PET-OMat-S (machine-learned potential) predicts that Hf$_5$SiN$_8$ (space group I$\bar{4}$) (remark: without LO-TO splitting) has a highest optical phonon frequency at Γ of 797 cm-1.
DFT (PBEsol) predicts that cubic tantalum monocarbide (+1.6% equibiaxial strain in (001), other strain components zero) has a min. optical phonon freq. at Γ (imag. as negative) of 508.4 cm-1, a phonon resistivity ρ$_{ph}$ perpendicular to c at T = 300 K of 20.05 micro-ohm cm, a phonon resistivity ρ$_{ph}$ parallel to c at T = 300 K of 15.99 micro-ohm cm, a λ of 0.878 and an electron mean free path (EMFP) at 300 K of 3.938 nm. As measured, unstrained TaC (Fm-3m) has an electron–phonon coupling constant of 0.62. As measured, unstrained TaC (NaCl type, Fm-3m) has a resistivity of 30 μΩ cm. As measured, unstrained TaC (fcc, Fm-3m) has a resistivity of 30 μΩ cm (pyrolytic deposit).
r2SCAN+U gives NaGdTi2O6 (space group Pmn21) a D$_{calc}$ of 5.55 g/cc and an energy above the lowest-energy combination of other phases of -4 meV/atom.
DFT (PBE) predicts that rock-salt calcia (+3.6% biaxial strain parallel to (001)) has an effective mass of electrons of 0.61 m_0. When unstrained CaO (phase not stated) is measured, the electron mass is 0.68 m_e (700 to 800 K, polaron, Hall mobility).
DFT (PBEsol) gives MgRh$_4$Al$_3$ (space group P4/mmm) a V/N of 13.5 A^3/atom.
HSE06 hybrid DFT gives CaHg2B6O12 (space group P-1) a high-frequency dielectric constant of 2.76.
TASK gives Ca$_2$AsI (space group R$\bar{3}$m) an orientationally averaged effective hole mass (harmonic average) of 0.756 m_0.
r2SCAN, from the Fermi surface gives Ti$_6$Ru$_7$Sb$_3$ (space group P3m1) a direction-averaged plasma frequency of 1.14 eV.